Simulation summary

C₃H₅NO₂ (P1̄) by rVV10 → cell volume (Z = 2) 181.0 Å³
CsSbTe₂ (R3m) by PET-MAD-S 1.6 (machine-learned potential) → unit cell volume (hexagonal axes, 12 atoms) 480.6 Å³, volume per atom 40.05 Å³